DFT results

At the HSE06+D3 level, orthorhombic CrB shows a unit-cell volume (8 atoms) of 64.56 Å³.
According to mBEEF, NiGe (P4/nmm, No. 129) has a volume of the unit cell (Z = 2) of 50.79 Å³.
According to PBEsol, MgSi2O5 (Cmcm, No. 63) has a conventional cell volume of 304.0 Å³ and a number of formula units Z of 4.
At the optB88-vdW level, Y2ScLaO6 (Cm, No. 8) shows a cell volume V (20 atoms) of 277.9 Å³.
According to r2SCAN-L, Zn5Sr (P6/mmm, No. 191) has a unit cell volume (6 atoms) of 111.2 Å³.
At the r2SCAN+rVV10 level, AlCuSe2 (R3m, No. 160) shows a unit cell volume (hexagonal axes, Z = 3) of 258.7 Å³.
At the MS0 level, Ba2AgAuO4 (C2/m) shows a unit-cell volume of 287.0 Å³, a number of formula units Z of 2 and a volume per atom of 17.94 Å³.
According to PBEsol, Ga2IrTi5 (I4/mmm, No. 139) has a conventional cell volume (Z = 2) of 242.1 Å³.